First-principles data

Crystal; Space group; Method; ΔHf [eV atom⁻¹]
Na3Tl3SnO8; R-3m; DFT-r2SCAN; -1.33